Simulation summary

B3LYP predicts that L12 FeNi3 in Pm-3m, no. 221 has a heat of formation of -0.20 eV per atom.